CdPbHg6Se8 (space group No. 6) / SevenNet-0+D3(BJ) (machine-learned potential) / volume of the conventional unit cell: 487.5 Å³ / number of formula units Z: 1
thallium gallium selenide (space group No. 140) / r²SCAN / conventional cell volume: 427.2 Å³ / number of formula units Z: 4
NaCeS2 (space group No. 166) / r²SCAN / unit cell volume (hexagonal axes, 12 atoms): 298.9 Å³
NbMoS4 (space group No. 12) / DFT-LDA / conventional cell volume: 421.0 Å³ / number of atoms in the cell: 24
Ba3Sc2P4 (space group No. 15) / r²SCAN / cell volume V (Z = 4): 1116 Å³
BaGa2Se4 (space group No. 66) / r²SCAN+rVV10 / conventional cell volume: 801.6 Å³ / number of atoms in the cell: 28 / volume per atom: 28.63 Å³
Y2FeIr4B4 (space group No. 69) / r²SCAN / volume of the unit cell: 578.6 Å³ / number of formula units Z: 4 / volume per atom: 13.15 Å³
RbNbI2Cl4 (space group No. 2) / PET-OMAD-S (machine-learned potential) / cell volume: 265.9 Å³ / number of atoms in the cell: 8
RaPdI6 (space group No. 166) / PET-MAD-S 1.6 (machine-learned potential) / cell volume V (hexagonal axes): 937.8 Å³ / number of formula units Z: 3
PrCu2Si2 (space group No. 139) / r²SCAN / volume of the conventional unit cell (Z = 2): 164.4 Å³
Ir7In (space group No. 225) / GGA-PBEsol / conventional cell volume: 467.1 Å³ / number of formula units Z: 4
Ce2NBi (space group P4/nmm) / HSE / unit cell volume: 207.1 Å³ / number of atoms in the cell: 8 / volume per atom: 25.89 Å³
CeNiBeSi2 (space group No. 119) / r²SCAN / volume of the unit cell: 152.5 Å³ / number of formula units Z: 2
Sc3BSn (space group No. 221) / GGA-PBE / unit cell volume (5 atoms): 101.0 Å³
KSrP (space group No. 194) / LAK / volume of the unit cell: 169.6 Å³ / number of atoms in the cell: 6 / volume per atom: 28.26 Å³
HSnPO3 (space group No. 9) / r²SCAN+rVV10 / unit cell volume (24 atoms): 330.3 Å³